DFT results

compound & space group & case & functional & result \\
\hline
BaZnSn₂F₈ & No. 2 & Sn-119 Mossbauer data & r²SCAN+rVV10 & isomer shift against CaSnO3 or SnO2 (Sn) 3.85 mm/s; quadrupole splitting (Sn) 1.60 mm/s; field gradient Vzz (Sn) -19.3 ×10²¹ V/m²; field gradient's asymmetry (Sn) 0.06 \\
Ba₂InSnS₅ & No. 36 & Sn-119 Mossbauer data & r²SCAN+rVV10 & isomer shift against CaSnO3 or SnO2 (Sn) 2.17 mm/s; quadrupole splitting (Sn) 1.00 mm/s; field gradient Vzz (Sn) -11.0 ×10²¹ V/m²; field gradient's asymmetry (Sn) 0.81 \\
MgZnSn & P63mc & 119Sn Mössbauer spectrum & r²SCAN & isomer shift against CaSnO3 or SnO2 (Sn) 1.85 mm/s; quadrupole splitting (Sn) -0.35 mm/s; field gradient Vzz (Sn) 4.20 ×10²¹ V/m²; field gradient's asymmetry (Sn) 0.00 \\
Ba₃ScSn₂O₉ & No. 164 & Sn-119 Mossbauer data & r²SCAN & isomer shift against CaSnO3 or SnO2 (Sn) 0.07 mm/s; quadrupole splitting (Sn) -0.05 mm/s; field gradient Vzz (Sn) 0.56 ×10²¹ V/m²; field gradient's asymmetry (Sn) 0.00 \\
ordered NiSn₀.₅Ge₀.₅ & No. 187 & Sn-119 Mossbauer data & r²SCAN & isomer shift against CaSnO3 or SnO2 (Sn) 1.85 mm/s; quadrupole splitting (Sn) -0.70 mm/s; field gradient Vzz (Sn) 8.50 ×10²¹ V/m²; field gradient's asymmetry (Sn) 0.00 \\
Ga₂Sn & No. 227 & Sn-119 Mossbauer data & r²SCAN & isomer shift against CaSnO3 or SnO2 (Sn) 3.07 mm/s; quadrupole splitting (Sn) 0.00 mm/s \\
In₅Ga₂Sn & No. 2 & Sn-119 Mossbauer data & r²SCAN & isomer shift against CaSnO3 or SnO2 (Sn) 2.62 mm/s; quadrupole splitting (Sn) 0.78 mm/s; field gradient Vzz (Sn) -9.37 ×10²¹ V/m²; field gradient's asymmetry (Sn) 0.10 \\
La₂NiSn & No. 62 & Sn-119 Mossbauer data & r²SCAN & isomer shift against CaSnO3 or SnO2 (Sn) 1.86 mm/s; quadrupole splitting (Sn) -0.23 mm/s; field gradient Vzz (Sn) 2.71 ×10²¹ V/m²; field gradient's asymmetry (Sn) 0.31 \\
antiperovskite Nd₃SnN & No. 221 & Sn-119 Mossbauer data & r²SCAN+rVV10 & isomer shift against CaSnO3 or SnO2 (Sn) 1.70 mm/s; quadrupole splitting (Sn) 0.00 mm/s \\
LaSnBi & Cmcm & 119Sn Mössbauer spectrum & r²SCAN+rVV10 & isomer shift against CaSnO3 or SnO2 (Sn) 2.12 mm/s; quadrupole splitting (Sn) 1.37 mm/s; field gradient Vzz (Sn) -16.2 ×10²¹ V/m²; field gradient's asymmetry (Sn) 0.38 \\
Ba₅Sn₂ & No. 72 & Sn-119 Mossbauer data & r²SCAN & isomer shift against CaSnO3 or SnO2 (Sn) 1.90 mm/s; quadrupole splitting (Sn) 0.24 mm/s; field gradient Vzz (Sn) -2.94 ×10²¹ V/m²; field gradient's asymmetry (Sn) 0.02 \\
C₁₆H₁₇ClO₂Sn & No. 9 & Sn-119 Mossbauer data & r²SCAN+rVV10 & isomer shift against CaSnO3 or SnO2 (Sn) 1.41 mm/s; quadrupole splitting (Sn) -4.00 mm/s; field gradient Vzz (Sn) 48.1 ×10²¹ V/m²; field gradient's asymmetry (Sn) 0.13 \\
SrSnSe₂ & No. 31 & Sn-119 Mossbauer data & r²SCAN+rVV10 & isomer shift against CaSnO3 or SnO2 (Sn) 3.73 mm/s; quadrupole splitting (Sn) -0.50 mm/s; field gradient Vzz (Sn) 5.87 ×10²¹ V/m²; field gradient's asymmetry (Sn) 0.39 \\
Ti₄SnSb₂ & No. 122 & Sn-119 Mossbauer data & r²SCAN & isomer shift against CaSnO3 or SnO2 (Sn) 1.79 mm/s; quadrupole splitting (Sn) -0.02 mm/s; field gradient Vzz (Sn) 0.29 ×10²¹ V/m²; field gradient's asymmetry (Sn) 0.00 \\
RhSnIrO₆ & No. 102 & Sn-119 Mossbauer data & r²SCAN & isomer shift against CaSnO3 or SnO2 (Sn) 0.27 mm/s; quadrupole splitting (Sn) -0.69 mm/s; field gradient Vzz (Sn) 8.13 ×10²¹ V/m²; field gradient's asymmetry (Sn) 0.36 \\
Mg₁₄ZnSn & No. 38 & Sn-119 Mossbauer data & r²SCAN & isomer shift against CaSnO3 or SnO2 (Sn) 2.30 mm/s; quadrupole splitting (Sn) -0.49 mm/s; field gradient Vzz (Sn) 5.85 ×10²¹ V/m²; field gradient's asymmetry (Sn) 0.33 \\
ordered ZnSn₀.₅Ge₀.₅As₂ & No. 82 & Sn-119 Mossbauer data & r²SCAN & isomer shift against CaSnO3 or SnO2 (Sn) 1.81 mm/s; quadrupole splitting (Sn) 0.03 mm/s; field gradient Vzz (Sn) -0.36 ×10²¹ V/m²; field gradient's asymmetry (Sn) 0.00 \\
ordered Sn₀.₅Ge₀.₅Se & No. 160 & Sn-119 Mossbauer data & r²SCAN+rVV10 & isomer shift against CaSnO3 or SnO2 (Sn) 3.33 mm/s; quadrupole splitting (Sn) 0.81 mm/s; field gradient Vzz (Sn) -9.72 ×10²¹ V/m²; field gradient's asymmetry (Sn) 0.00 \\
ScCo4Sn & F-43m & 119Sn Mössbauer spectrum & r²SCAN & isomer shift against CaSnO3 or SnO2 (Sn) 1.32 mm/s; quadrupole splitting (Sn) 0.00 mm/s \\
CaPd4InSn2 & R-3m & 119Sn Mössbauer spectrum & r²SCAN & isomer shift against CaSnO3 or SnO2 (Sn) 1.75 mm/s; quadrupole splitting (Sn) -0.55 mm/s; field gradient Vzz (Sn) 6.65 ×10²¹ V/m²; field gradient's asymmetry (Sn) 0.00 \\
Mg₃Pd₃Sn & No. 65 & Sn-119 Mossbauer data & r²SCAN & isomer shift against CaSnO3 or SnO2 (Sn) 1.66 mm/s; quadrupole splitting (Sn) 0.65 mm/s; field gradient Vzz (Sn) -7.57 ×10²¹ V/m²; field gradient's asymmetry (Sn) 0.51 \\